Simulation summary

Crystal; Symmetry; Case; Method; Remark; Result
Sr₂In₂O₅; C2/m; lithium incorporated on the strontium sublattice; DD-RSH-CAM; further charges may be stable; "(-1/0) charge transition level above the VBM 1.77 eV; (-1/0) charge transition level below the CBM 2.41 eV"
SrAgF4; C2/m; at 300 K; r2SCAN; -; "wavenumber below which modes carry 50% of the heat in a polycrystal with 100 nm grains 61 cm^-1; wavenumber below which modes carry 90% of the heat in a polycrystal with 100 nm grains 229 cm^-1"
BaSrBi; P4/nmm; -; r²SCAN+rVV10; -; "Ba 5p electron count per atom (filled states) 6.0; band center ε_5p − EF of occupied Ba states -14.54 eV; Bi 6s electron count per atom (filled states) 1.9; band center ε_6s − EF of occupied Bi states -10.56 eV; Bi 6p electron count per atom (filled states) 4.9; band center ε_6p − EF of occupied Bi states -2.09 eV"
CdB₂TiO₆; R3̄; -; HSE06; -; lowest zone-center optical phonon frequency (negative if imaginary) 140.0 cm^-1
Cd₂Zn₃; P3̄m1; -; PET-MAD-S 1.6 (machine-learned potential); -; lowest zone-center optical phonon frequency (negative if imaginary) 16.68 cm^-1
CaAgAl₆; P4/mmm; germanium incorporated on the aluminum sublattice (4-fold site), sublattice concentration 1/24; r2SCAN; -; electronic DOS in a window of about ±0.4 eV centered on the Fermi energy 0.238 states/eV per atom
Sc₁₂MgCo₅; Immm; -; r2SCAN; -; "average Bader volume of Sc 15.0 Å³; average Bader volume of Mg 32.9 Å³; average Bader volume of Co 26.5 Å³"
HoRhIn₅; P4/mmm; -; r2SCAN; -; "ρa(300 K) 13 μΩ-cm; ρc(300 K) 20 μΩ-cm"